DFT results

According to DFT (r2SCAN), AgP3O8 (C2/m) has a CBM effective mass of 0.55 mₑ.